cubic HgSO4 (F-43m) | DFT-PBE | cell volume V (24 atoms): 615.3 Å³ | volume per atom: 25.64 Å³
monoclinic BiNa2LaS4 (P2/m) | DFT-PBEsol | cell volume V (8 atoms): 193.0 Å³ | volume per atom: 24.12 Å³
tetragonal Al5RuCu4 (P4/mmm) | DFT (r2SCAN) | cell volume V (10 atoms): 130.3 Å³
cubic CrSi (Pm-3m) | DFT-PBE | cell volume V (2 atoms): 24.04 Å³
cubic CrNb3C4 (Pm-3m) | SevenNet-0 (machine-learned potential) | cell volume V (Z = 1): 87.81 Å³ | volume per atom: 10.98 Å³
InAl2PAs2 (Immm) | DFT (r2SCAN) | cell volume V (Z = 2): 228.3 Å³
trigonal Zn2PtTi3 (P-3m1) | hybrid DFT (HSE06) | cell volume V: 92.41 Å³ | number of formula units Z: 1
trigonal FeLiCs2F6 (P-3m1) | hybrid DFT (HSE06) | cell volume V (10 atoms): 178.8 Å³ | volume per atom: 17.88 Å³
cubic Ni3MgC (Pm-3m) | DFT (r2SCAN) | cell volume V: 54.15 Å³ | number of atoms in the cell: 5
cubic NbRbO3 (Pm-3m) | r²SCAN+rVV10 | cell volume V (Z = 1): 65.45 Å³
ScNbFe3Ni (R3m) | revTPSS | cell volume V (hexagonal axes, Z = 3): 233.6 Å³
hexagonal Cs2Te (P-62m) | DFT (r2SCAN) | cell volume V: 480.2 Å³ | number of atoms in the cell: 9 | volume per atom: 53.36 Å³
rhombohedral Bi2Li3Cs3 (R-3m) | DFT (r2SCAN) | cell volume V (hexagonal axes, 24 atoms): 1005 Å³ | volume per atom: 41.86 Å³
orthorhombic CuPtPd2 (Cmcm) | DFT (r2SCAN) | cell volume V (Z = 4): 228.3 Å³
rhombohedral SbInPAs (R3m) | vdW-DF-C09 (remark: doubtful: the cells may differ in a second way, such as a distortion that only some of them made, so their differences needn't come from the stated change) | cell volume V (hexagonal axes): 358.2 Å³ | number of formula units Z: 3
hcp Tm (P63/mmc) | hybrid DFT (HSE06) | cell volume V: 62.42 Å³ | number of atoms in the cell: 2 | volume per atom: 31.21 Å³